r2SCAN meta-GGA run on Al3Mn4 (I4/mmm, tetragonal), non-spin-polarized finished: theoretical bandgap energy = 0.00 eV